Computed values

Compound & Symmetry & System & observed & Method & Remark & Result \\
\hline
Y$_6$Ge$_2$As$_3$Te & #12 & - & - & r²SCAN+rVV10 & - & unscreened Drude plasma energy 2.54 eV; minimum unscreened ħω_p over polarizations 2.06 eV; energy of the lowest plasmon mode 15.94 eV; solar absorptance α$_s$ (opaque) 60 %; VLT (10 nm film) 47 %; spectral width of the hyperbolic regime 0.00 eV \\
Cu2Al2TeS3 & C2 & Mg on Cu's site & - & r²SCAN with HSE06 band edges & further charges may be stable & (-1/+1) level relative to the valence band maximum 2.25 eV; (-1/+1) level's depth below the conduction band minimum 0.13 eV \\
HfFeH3 & Cmcm & - & - & r²SCAN & - & cell volume per atom 7.8 Å³/atom \\
C15 LaRh$_2$ & - & - & band gap = 0 eV (a metal, no gap) & HSE & - & computed E$_{gap}$ 0.00 eV \\
HfTa$_3$P$_4$ & #221 & - & - & HSE & - & polycrystalline P-wave velocity 5.525 km/s; S-wave velocity of the polycrystalline material 3.115 km/s; θ$_D$ from elastic constants 407.1 K \\
Te2O5 & P21 & - & - & r²SCAN & - & percent change in lattice parameter a per 1% change in volume 0.15; percentage b-axis strain at 1% volumetric strain 0.25; percent change in lattice parameter c per 1% change in volume 0.44 \\
YNiZn & #51 & - & - & r²SCAN & - & imaginary part of the interband dielectric function at 3 eV 11; imaginary part of the interband dielectric function at 5 eV 5.2 \\
HfCoIn5 & P4/mmm & - & - & r²SCAN & - & formation energy per atom -0.07 eV per atom \\
YInSe3 & P3m1 & - & - & GW (G₀W₀@r²SCAN) & - & computed largest spacing between adjacent energy levels near the Fermi level 1.505 eV; computed HOMO-LUMO energy gap ΔE$_{HL}$ 1.505 eV \\
GeSi$_6$C & #156 & (0001) in-plane biaxial strain of +1% & - & GGA-PBEsol & without LO-TO splitting & maximum zone-center phonon frequency (no LO-TO splitting) 627 cm⁻¹ \\
film of Pnma ZrPtGe(001) on F$\bar{4}$3m silicon carbide (110) & - & - & - & r²SCAN+rVV10 & this method failed a lab check: work of separation & work of interfacial separation 2.79 J m⁻² \\
Ba$_2$SrB$_6$O$_{12}$ & #167 & positive charge carriers (holes) & - & HSE06 + SOC & - & thermoelectric power at 300 K and a carrier density of 1e+18 cm⁻³ 716 μV K⁻¹; thermoelectric power at 300 K and a carrier density of 1e+19 cm⁻³ 517 μV K⁻¹; thermoelectric power at 300 K and a carrier density of 1e+20 cm⁻³ 318 μV K⁻¹; thermoelectric power at 300 K and a carrier density of 1e+21 cm⁻³ 114 μV K⁻¹ \\
Ca$_3$Cd$_2$Cu$_2$As$_4$ & #164 & - & - & PET-OMAD-S (machine-learned potential) & - & VRH shear modulus G 37.10 GPa; isotropic Young's modulus in the Voigt–Reuss–Hill (VRH) scheme 92.23 GPa; elastic stiffness c11 132.1 GPa; elastic stiffness c12 44.00 GPa; elastic stiffness c13 32.52 GPa; elastic stiffness c33 77.63 GPa \\
C$_2$H$_6$KN$_4$O$_4$P & #43 & - & - & r²SCAN and r²SCAN+rVV10 & - & n$_a$ 1.591; refractive index n$_b$ (E ∥ b) 1.665; refractive index n$_c$ (E ∥ c) 1.536 \\
Sc$_6$Ni$_5$Rh & #65 & - & - & r²SCAN & - & stiffness matrix element C$_{44}$ 52.1 GPa; stiffness matrix element C$_{55}$ 52.1 GPa; stiffness matrix element C$_{66}$ 45.7 GPa \\
filled beta-Mn-type Mo$_3$Pd$_2$N & - & (100) facet, top layer Mo, then Pd & - & r²SCAN & - & E$_{vac}$ − E$_F$ 4.32 eV \\
2D heterostructure MoTeS/molybdenum ditelluride & - & - & - & r²SCAN+rVV10 & - & interfacial binding energy (E$_b$) 17.94 meV Å⁻²; d$_{int}$ 3.569 Å; interface dipole 0.211 eV \\
MnCoRuSn & #47 & - & - & WC & - & magnetization M 1.01 μB/atom \\
MgCo$_2$O$_4$ & #91 & - & - & r²SCAN & without scattering by spins & aa component of the lattice thermal conductivity tensor at 300 K (BTE with r2SCAN force constants) 30.47 W/m·K; lattice contribution to the thermal conductivity along b at 300 K (Boltzmann transport, r2SCAN meta-GGA) 30.47 W/m·K; κ$_L$ along c at 300 K (r2SCAN-BTE) 32.13 W/m·K; average lattice thermal conductivity κ$_L$ at 300 K without isotope scattering (Boltzmann transport equation, r2SCAN) 31.27 W/m·K; r2SCAN-BTE phonon thermal conductivity at 300 K, maximised over all directions 32.13 W/m·K \\
Ba$_2$ScPd$_3$Sb$_4$ & #115 & - & - & r²SCAN+rVV10 & - & formation energy per atom -0.97 eV per atom \\
chalcopyrite CuInTe$_2$ & - & indium-site calcium (Ca$_{\mathrm{In}}$), sublattice concentration 1/8 & - & r²SCAN & doubtful: the k-mesh, or the interpolation on it, may be too coarse & lattice parameter a 6.276 Å; unit-cell edge length c 12.49 Å \\
BaTi$_5$O$_{11}$ & #14 & - & - & r²SCAN & - & stiffness matrix element C$_{44}$ 64.0 GPa; stiffness matrix element C$_{55}$ 69.6 GPa; stiffness matrix element C$_{66}$ 64.7 GPa; stiffness matrix element C$_{15}$ 19.2 GPa; stiffness matrix element C$_{25}$ 4.1 GPa; stiffness matrix element C$_{35}$ -0.1 GPa \\
MnFe6B2 & Immm & - & - & r²SCAN + SOC & - & spin part of the magnetisation 2.21 T \\
Nb3Ru2Au & P4/mmm & - & - & r²SCAN & - & stiffness matrix element C$_{11}$ 352 GPa; stiffness matrix element C$_{12}$ 118 GPa; stiffness matrix element C$_{13}$ 179 GPa; stiffness matrix element C$_{33}$ 289 GPa; stiffness matrix element C$_{44}$ 79.6 GPa; stiffness matrix element C$_{66}$ 51.5 GPa \\